Computed values

LiVO(AsO4) in Pnma by r2SCAN+U shifted to the HSE06 gap => onset of direct absorption at 1 per μm 3.70 eV, calculated onset above band gap 0.23 eV, onset of direct absorption at 10 per μm 5.50 eV, direct absorption at 589 nm 0.00 per μm, efficiency of an ideal solar cell 0.5 μm thick by direct absorption 0.5 %
BaGeB2S6 in P1 by r2SCAN shifted to the HSE06 gap => onset of direct absorption at 1 per μm 3.76 eV, calculated onset above band gap 0.18 eV, onset of direct absorption at 10 per μm 3.88 eV, direct absorption at 589 nm 0.00 per μm, efficiency of an ideal solar cell 0.5 μm thick by direct absorption 0.4 %
AmUSr2O6 in P21/c by r2SCAN+U shifted to the HSE06 gap => onset of direct absorption at 1 per μm 3.02 eV, calculated onset above band gap 0.13 eV, onset of direct absorption at 10 per μm 3.11 eV, direct absorption at 589 nm 0.00 per μm, efficiency of an ideal solar cell 0.5 μm thick by direct absorption 3.0 %
C19H19NS in P21 by r2SCAN+rVV10 shifted to the HSE06 gap => onset of direct absorption at 1 per μm 4.09 eV, calculated onset above band gap 0.15 eV, onset of direct absorption at 10 per μm 4.54 eV, direct absorption at 589 nm 0.00 per μm, efficiency of an ideal solar cell 0.5 μm thick by direct absorption 0.0 %
C26H20N6O12 in P-1 by r2SCAN+rVV10 shifted to the HSE06 gap => onset of direct absorption at 1 per μm 3.30 eV, calculated onset above band gap 0.12 eV, onset of direct absorption at 10 per μm 3.44 eV, direct absorption at 589 nm 0.00 per μm, efficiency of an ideal solar cell 0.5 μm thick by direct absorption 2.3 %
CoLi2GeO4 in Pc by r2SCAN+U shifted to the HSE06 gap => onset of direct absorption at 1 per μm 4.74 eV, calculated onset above band gap 0.73 eV, onset of direct absorption at 10 per μm 5.09 eV, direct absorption at 589 nm 0.00 per μm, efficiency of an ideal solar cell 0.5 μm thick by direct absorption 0.0 %
Tl2Ca3Br8 in C2/m by r2SCAN+rVV10 shifted to the HSE06 gap => onset of direct absorption at 1 per μm 5.09 eV, calculated onset above band gap 0.09 eV, onset of direct absorption at 10 per μm 5.26 eV, direct absorption at 589 nm 0.00 per μm, efficiency of an ideal solar cell 0.5 μm thick by direct absorption 0.0 %
VCuO3F in P-1 by r2SCAN shifted to the HSE06 gap => onset of direct absorption at 1 per μm 3.65 eV, calculated onset above band gap 0.24 eV, onset of direct absorption at 10 per μm 3.87 eV, direct absorption at 589 nm 0.00 per μm, efficiency of an ideal solar cell 0.5 μm thick by direct absorption 0.6 %
MgMn2P2O8 in C2/c by r2SCAN+U shifted to the HSE06 gap => onset of direct absorption at 1 per μm 5.79 eV, calculated onset above band gap 1.04 eV, onset of direct absorption at 10 per μm 7.20 eV, direct absorption at 589 nm 0.00 per μm, efficiency of an ideal solar cell 0.5 μm thick by direct absorption 0.0 %
K2ThW3O12 in R-3m by r2SCAN shifted to the HSE06 gap => onset of direct absorption at 1 per μm 4.09 eV, calculated onset above band gap 0.40 eV, onset of direct absorption at 10 per μm 4.60 eV, direct absorption at 589 nm 0.00 per μm, efficiency of an ideal solar cell 0.5 μm thick by direct absorption 0.0 %
RuCuLi2F8 in Cmmm by r2SCAN shifted to the HSE06 gap => onset of direct absorption at 1 per μm 2.95 eV, calculated onset above band gap 0.17 eV, onset of direct absorption at 10 per μm 3.48 eV, direct absorption at 589 nm 0.00 per μm, efficiency of an ideal solar cell 0.5 μm thick by direct absorption 3.4 %
C13H11CdCl2NO5 in P21 by r2SCAN+rVV10 shifted to the HSE06 gap => onset of direct absorption at 1 per μm 4.09 eV, calculated onset above band gap 0.02 eV, onset of direct absorption at 10 per μm 4.17 eV, direct absorption at 589 nm 0.00 per μm, efficiency of an ideal solar cell 0.5 μm thick by direct absorption 0.0 %